| compound | space group | theory | elastic constant (C11) [GPa] | elastic constant (C12) [GPa] | elastic constant (C13) [GPa] | elastic constant (C22) [GPa] | elastic constant (C23) [GPa] | elastic constant (C33) [GPa] |
|---|---|---|---|---|---|---|---|---|
| La₂Si₂O₇ | P2₁/c | DFT (r2SCAN) | 131 | 102 | 80.0 | 243 | 99.8 | 166 |